Compound & Symmetry & Theory & Remark & Result \\
\hline
CaCoCrVSe$_{6}$ & Cm, monoclinic & r2SCAN meta-GGA & the magnetic order is undecided & magnetic moment 4.35 μB per formula unit \\
Ac$_{3}$SnSe$_{2}$ & C2/c, monoclinic & r2SCAN+rVV10 & - & magnetic moment 0.00 μB per formula unit \\
Pt3Ni4 & R-3m & DFT (PBEsol) & other calculations of this phase find no net moment & total spin moment 2.99 μB per formula unit \\
Y4C3 & I-43d & r2SCAN+rVV10 & - & magnetic moment 0.00 μB per formula unit \\
Li$_{2}$GeTe$_{3}$ & Imm2, orthorhombic & r2SCAN+rVV10 & - & magnetic moment 0.00 μB/formula unit \\
La$_{2}$Mn$_{3}$O$_{9}$ & P-3m1, trigonal & r2SCAN meta-GGA & - & magnetic moment per formula unit 0.00 μB \\
ErPS4 & I41/amd & DFT (PBEsol) & another spin order may be lower & net magnetic moment 2.94 μB per formula unit \\
SmRh3B & Pm-3m & r2SCAN meta-GGA & 4f moments left out; the magnetic order is undecided & magnetic moment per formula unit 0.61 μB \\
LuMgTi4Co6 & I4/mmm & PBEsol+SOC & another spin order may be lower & total magnetic moment 2.79 μB per formula unit \\
cubic CsSnBr3 & Pm-3m & r2SCAN meta-GGA & - & magnetic moment per formula unit 0.00 μB \\
MnBr$_{4}$ & P2/c, monoclinic & r2SCAN+U+rVV10 & - & magnetic moment 3.0 μB per formula unit \\
Ta$_{3}$BC$_{2}$ & I4$_{1}$/amd, tetragonal & r2SCAN meta-GGA & - & net magnetic moment 0.00 μB/formula unit \\
Ti$_{2}$BeAl$_{2}$ & I4/mmm, tetragonal & r2SCAN meta-GGA & the magnetic order is undecided & magnetic moment per formula unit 1.09 μB \\
orthorhombic praseodymium scandate & - & r2SCAN+rVV10 & 4f moments left out & total spin moment 0.00 μB/formula unit \\
Ca$_{5}$Ni$_{2}$Sb & I4/mcm, tetragonal & DFT (PBE) & - & magnetic moment per formula unit 0.00 μB \\
L11 CuNi & R-3m & HSE06 hybrid DFT & doubtful; other calculations of this phase find no net moment & total magnetic moment per formula unit 1.05 μB \\